Calculations on AuCaSi2 in P21/m, no. 11 with r²SCAN yield a Vzz(Ca) of 0.93 ×10²¹ V/m², an asymmetry parameter of the electric field gradient at Ca of 0.55, a modulus of the calcium nuclear quadrupole coupling e²Qq/h of 0.916 MHz and a highest ν_NQR(Ca) of 0.190 MHz.